Computed values

[r2SCAN] V8Ge2C3N3 (P-3m1): plasma frequency = 1.80 eV, Fermi velocity v_F (rms) = 1.65 ×10⁵ m/s, resistivity–mean free path product (ρλ) = 27.4 ×10⁻¹⁶ Ω m², plasma frequency along the direction where it is lowest = 1.45 eV, max. plasma freq. = 1.96 eV, electrical resistivity times electron mean free path (ρ·λ) for transport along the best axis = 23.4 ×10⁻¹⁶ Ω m²
[r²SCAN+rVV10] Y2ZnSb (Amm2): plasma frequency = 3.11 eV, Fermi velocity v_F (rms) = 3.87 ×10⁵ m/s, resistivity–mean free path product (ρλ) = 20.3 ×10⁻¹⁶ Ω m², plasma frequency along the direction where it is lowest = 2.21 eV, max. plasma freq. = 4.05 eV, electrical resistivity times electron mean free path (ρ·λ) for transport along the best axis = 11.7 ×10⁻¹⁶ Ω m²
[r2SCAN] Hf3Cu4Si4 (Immm): plasma frequency = 3.87 eV, Fermi velocity v_F (rms) = 5.64 ×10⁵ m/s, resistivity–mean free path product (ρλ) = 19.4 ×10⁻¹⁶ Ω m², plasma frequency along the direction where it is lowest = 3.63 eV, max. plasma freq. = 4.00 eV, electrical resistivity times electron mean free path (ρ·λ) for transport along the best axis = 18.7 ×10⁻¹⁶ Ω m²
[r2SCAN] Sr2CaGa2 (P4/mbm): plasma frequency = 2.63 eV, Fermi velocity v_F (rms) = 3.12 ×10⁵ m/s, resistivity–mean free path product (ρλ) = 24.8 ×10⁻¹⁶ Ω m², plasma frequency along the direction where it is lowest = 2.50 eV, max. plasma freq. = 2.87 eV, electrical resistivity times electron mean free path (ρ·λ) for transport along the best axis = 20.5 ×10⁻¹⁶ Ω m²
[r2SCAN] Ta3NbC2As2 (P3m1): plasma frequency = 5.31 eV, Fermi velocity v_F (rms) = 7.25 ×10⁵ m/s, resistivity–mean free path product (ρλ) = 13.0 ×10⁻¹⁶ Ω m², plasma frequency along the direction where it is lowest = 5.11 eV, max. plasma freq. = 5.67 eV, electrical resistivity times electron mean free path (ρ·λ) for transport along the best axis = 11.9 ×10⁻¹⁶ Ω m²
[r2SCAN] LaPdAl2Ge (I4mm): plasma frequency = 3.69 eV, Fermi velocity v_F (rms) = 6.33 ×10⁵ m/s, resistivity–mean free path product (ρλ) = 23.9 ×10⁻¹⁶ Ω m², plasma frequency along the direction where it is lowest = 3.35 eV, max. plasma freq. = 3.86 eV, electrical resistivity times electron mean free path (ρ·λ) for transport along the best axis = 22.7 ×10⁻¹⁶ Ω m²